{"formula": "TiZn2Sn", "sg": "P4/mmm", "case": "(111) surface", "xc": "DFT (r2SCAN)", "surface energy γ [J/m²]": 1.01}
{"formula": "V-Mn-Co-Pt compound VMnCoPt", "sg": "Pmmm, No. 47", "xc": "DFT (r2SCAN)", "shortest Mn–Pt distance [Å]": 2.63, "shortest V–Co distance [Å]": 2.63}
{"formula": "Mn-Ni compound Mn₂Ni", "sg": "Pnma, No. 62", "case": "(100)-oriented surface", "xc": "DFT (r2SCAN)", "electron work function [eV]": 4.10}
{"formula": "Sc-Co-Zn compound Sc₂Co₂Zn", "sg": "C2/c, No. 15", "xc": "DFT (r2SCAN)", "number of electrons in occupied 3d states per Sc atom": 2.0, "centre of gravity of the occupied Sc 3d states with respect to the Fermi energy [eV]": -1.84, "number of electrons in occupied 3d states per Co atom": 8.0, "centre of gravity of the occupied Co 3d states with respect to the Fermi energy [eV]": -1.71, "number of electrons in occupied 3d states per Zn atom": 9.9, "centre of gravity of the occupied Zn 3d states with respect to the Fermi energy [eV]": -7.19}
{"formula": "BeCCe₂Si", "sg": "P2₁/m, No. 11", "xc": "DFT (r2SCAN)", "plasma frequency [eV]": 1.53, "√⟨v_F²⟩ [×10⁵ m/s]": 1.30, "product of resistivity and mean free path [×10⁻¹⁶ Ω m²]": 36.5, "ħω_p,min [eV]": 1.27, "ħω_p (max) [eV]": 1.79, "product of resistivity and electron mean free path along the most favourable axis [×10⁻¹⁶ Ω m²]": 27.9}
{"formula": "AlAuCuInTe₄", "sg": "I-4, No. 82", "case": "biaxially strained by -1.6% in the (110) plane", "xc": "hybrid DFT (HSE06)", "calculated band gap [eV]": 0.74}
{"formula": "ordered BeSiAs₀.₅P₁.₅", "sg": "C2, No. 5", "xc": "DFT (r2SCAN)", "single-crystal elastic constant C44 [GPa]": 87.8, "single-crystal elastic constant C55 [GPa]": 67.2, "single-crystal elastic constant C66 [GPa]": 88.6, "single-crystal elastic constant C15 [GPa]": -15.7, "single-crystal elastic constant C25 [GPa]": 1.3, "single-crystal elastic constant C35 [GPa]": 16.5}
{"formula": "rubidium sodium osmium oxide Rb₃Na₂OsO₆", "sg": "C2/m, No. 12", "xc": "DFT (r2SCAN)", "size of the spin moment per osmium atom with spin-orbit interaction included [Bohr magnetons]": 0.39, "total spin magnetic moment with spin-orbit coupling [μB per formula unit]": 0.93}
{"formula": "Mn-Fe-Zn compound MnFe₂Zn₆", "sg": "C2/m, No. 12", "xc": "DFT (r2SCAN)", "magnetization [T]": 0.83, "spin polarization P at the Fermi energy [%]": -14}
{"formula": "ordered MgS₀.₅Se₀.₅", "sg": "R-3m, No. 166", "xc": "DFT-PBEsol", "lowest optical phonon frequency at Γ (imaginary shown as negative) [cm^-1]": 136.1, "average lattice thermal conductivity at 300 K [W/m·K]": 5.610, "300 K lattice thermal conductivity (LTC) transverse to the c axis [W/m·K]": 5.512, "c-axis lattice thermal conductivity at 300 K [W/m·K]": 5.808, "isotropic average of the lattice thermal conductivity tensor at 300 K in the absence of isotopic disorder [W/m·K]": 5.776}
{"formula": "CaGeSe₂", "sg": "P4/mmm, No. 123", "xc": "r2SCAN shifted to the HSE06 gap", "ordinary index no at 589 nm (E ⊥ c)": 4.95, "nc(589 nm)": 5.73}
{"formula": "Zr-Au-In compound Zr₃AuIn₂", "sg": "P4/mmm, No. 123", "xc": "DFT (r2SCAN)", "number of electrons in occupied 5p states per In atom": 2.3, "centre of gravity of the occupied In 5p states with respect to the Fermi energy [eV]": -2.79}
{"formula": "ordered BaSe₀.₅Te₀.₅", "sg": "P4/mmm, No. 123", "xc": "LAK", "E_form [eV/atom]": -2.12}
{"formula": "lead cadmium tin sulfide PbCdSnS₃", "sg": "P3m1, No. 156", "xc": "MS0", "E_form [eV/atom]": -0.44}
{"formula": "zinc selenide ZnSe", "sg": "R3m, No. 160", "case": "biaxially strained by -1% in the (0001) plane", "xc": "DFT-PBEsol", "calculated minimum direct band gap [eV]": 1.269, "lab value": "unstrained ZnSe (cubic, F-43m): band gap = 2.6 eV"}
{"formula": "radium magnesium antimonide Ra₃Mg₂Sb₄", "sg": "C2/m, No. 12", "xc": "r2SCAN+rVV10", "zz component of the Mg electric-field-gradient tensor in its principal axis system [×10²¹ V/m²]": 0.52, "EFG asymmetry (Mg)": 0.76, "size of the Mg NMR quadrupolar coupling CQ [MHz]": 2.51, "highest zero-field quadrupole resonance frequency of the Mg nuclei [MHz]": 0.690}
{"formula": "Sc7Rh2Se2", "sg": "Imm2", "xc": "hybrid DFT (HSE06)", "calculated band gap [eV]": 0.00}
{"formula": "Hf-Nb-Al compound HfNbAl₆", "sg": "P4/mmm, No. 123", "xc": "DFT (r2SCAN)", "ρλ along the worst axis [×10⁻¹⁶ Ω m²]": 37.5}
{"formula": "radium manganese oxide RaMnO₃", "sg": "P6₃/mmc, No. 194", "xc": "r2SCAN+U", "largest local spin moment inside an integration sphere [Bohr magnetons]": 2.55, "energy by which the best altermagnetic configuration is favored over the best non-altermagnetic one [meV per magnetic atom]": -1.0}
{"formula": "CaSnF6", "sg": "R-3", "xc": "DFT (r2SCAN)", "max. phonon frequency [cm^-1]": 637, "highest zone-centre LO frequency [cm^-1]": 637, "mean vibrational frequency [cm^-1]": 270, "Debye temp. (from avg. phonon frequency) [K]": 518, "largest frequency gap in the phonon band structure [cm^-1]": 140, "zero-point energy [meV atom⁻¹]": 50.2}
{"formula": "O₇Si₂Sr₂Zn", "sg": "P-42₁m, No. 113", "case": "Zn_Sr", "xc": "r2SCAN with HSE06 band edges", "charge-state transition level (1+/0) referenced to the VBM [eV]": 0.93, "charge-state transition level (1+/0) under the CBM [eV]": 4.89, "charge-state transition level (0/1-) referenced to the VBM [eV]": 4.78, "charge-state transition level (0/1-) under the CBM [eV]": 1.04, "charge-state transition level (1-/2-) referenced to the VBM [eV]": 5.12, "charge-state transition level (1-/2-) under the CBM [eV]": 0.69}
{"formula": "Al₂CO", "sg": "I-42d, No. 122", "xc": "mTASK", "electron effective mass m* [m₀]": 0.35}
{"formula": "Ga-Sn-Bi compound GaSn₂Bi", "sg": "P4/mmm, No. 123", "xc": "hybrid DFT (HSE06)", "bandgap calculated with spin–orbit coupling (SOC) [eV]": 0.00}
{"formula": "AgMg5O6", "sg": "C2/m", "xc": "DFT (r2SCAN)", "VB1–VB2 splitting in the spin channel of the VBM [eV]": 0.00}
{"formula": "AgO₆SbTe", "sg": "P-31c, No. 163", "xc": "DFT (r2SCAN)", "E_form [eV/atom]": -1.08}
{"formula": "amorphous Ge–Si–Te–S (5 at.% Ge, 5 at.% Si, 70 at.% Te and 20 at.% S)", "xc": "r2SCAN with HSE06's shift", "remark": "a learned potential made the glass", "index of refraction at 1550 nm": 4.139}
{"formula": "LaYNi10", "sg": "Pmmm", "xc": "DFT (r2SCAN)", "atomic volume [A^3/atom]": 13.6}
{"formula": "amorphous Si-Al-O-N (cation ratio Si:Al = 67:33, N/(N+O) = 0.39)", "xc": "r2SCAN+rVV10", "remark": "a learned potential made the glass", "constant-volume specific heat (harmonic approximation, 100 K) [kJ/(kg K)]": 0.209, "constant-volume specific heat (harmonic approximation, 150 K) [kJ/(kg K)]": 0.368, "constant-volume specific heat (harmonic approximation, 200 K) [kJ/(kg K)]": 0.510, "constant-volume specific heat (harmonic approximation, 250 K) [kJ/(kg K)]": 0.630, "constant-volume specific heat (harmonic approximation, 300 K) [kJ/(kg K)]": 0.731, "constant-volume specific heat (harmonic approximation, 400 K) [kJ/(kg K)]": 0.880}
{"formula": "BaF₅Sb", "sg": "Pbcm, No. 57", "case": "CB electrons", "xc": "r2SCAN + SOC", "thermopower at 300 K for a doping level of 1e+18 cm⁻³ [μV/K]": -470, "thermopower at 300 K for a doping level of 1e+19 cm⁻³ [μV/K]": -277, "thermopower at 300 K for a doping level of 1e+20 cm⁻³ [μV/K]": -133, "thermopower at 300 K for a doping level of 1e+21 cm⁻³ [μV/K]": -51}
{"formula": "Ru2Rh4Pt3", "sg": "C2/m", "xc": "hybrid DFT (HSE06)", "calculated band gap [eV]": 0.00}
{"formula": "Ir-Cu-Al compound IrCu₅Al₆", "sg": "Immm, No. 71", "xc": "DFT (r2SCAN)", "plasma frequency [eV]": 5.60, "√⟨v_F²⟩ [×10⁵ m/s]": 9.32, "product of resistivity and mean free path [×10⁻¹⁶ Ω m²]": 15.3, "ħω_p,min [eV]": 4.97, "ħω_p (max) [eV]": 5.94, "product of resistivity and electron mean free path along the most favourable axis [×10⁻¹⁶ Ω m²]": 13.8}
{"formula": "lanthanum rhodium iridium silicide La₂RhIr₃Si₄", "sg": "P-4m2, No. 115", "xc": "DFT (r2SCAN)", "number of electrons in occupied 5d states per Ir atom": 8.1, "centre of gravity of the occupied Ir 5d states with respect to the Fermi energy [eV]": -3.24, "number of electrons in occupied 3p states per Si atom": 2.7, "centre of gravity of the occupied Si 3p states with respect to the Fermi energy [eV]": -3.91}